Simulation summary

| formula | symmetry | system | functional | remark | highest zone-center phonon [cm⁻¹] | experimental value |
|---|---|---|---|---|---|---|
| tetragonal PdFeOTe | P4/nmm, #129 | uniaxial strain ε = -0.5% along [110] | r2SCAN | doubtful: it relaxed to a cell whose proportions differ from the given one's by over 8%; without LO-TO splitting | 539 | - |
| B1 CdSe | - | - | PET-OMat-S (machine-learned potential) | without LO-TO splitting | 79 | CdSe (wurtzite, P63mc): zone-centre TO phonon 172 cm⁻¹ (single crystal, E1) |
| monoclinic ordered Zn<sub>0.2</sub>Cd<sub>0.8</sub>Se<sub>0.4</sub>Te<sub>0.6</sub> | Cm, #8 | - | Stillinger-Weber (force field) | without LO-TO splitting | 292 | - |
| tetragonal Ba<sub>2</sub>LaNbO<sub>6</sub> | I4/m, #87 | uniaxial strain ε = -0.8% along [100] | HSE06 | without LO-TO splitting | 785 | - |